r2SCAN gives Sc4SbTe4 in C2/m a bulk modulus B of 48 GPa.